We ran DFT (r2SCAN) on gurimite (Ba3V2O8) and found that its self-trapped hole (STH) binding energy is 0.58 eV and its STH level depth is 1.49 eV.